Within DFT-r2SCAN, AgPt5 (P4/mmm, tetragonal) is found to have a 300 K lattice-scattering resistivity in the basal plane of 13.87 μΩ-cm, an e-ph resistivity at 300 K (I ∥ c) of 26.90 μΩ-cm, an EPC constant λ of 0.553 and a conduction-electron mean free path at 300 K of 5.853 nm.
Within DFT-r2SCAN, IrAu3 (I4/mmm, tetragonal) (same cell size and shape as IrPt3) is found to have a 300 K lattice-scattering resistivity in the basal plane of 9.945 μΩ-cm, an e-ph resistivity at 300 K (I ∥ c) of 13.36 μΩ-cm, an EPC constant λ of 0.244 and a conduction-electron mean free path at 300 K of 10.77 nm.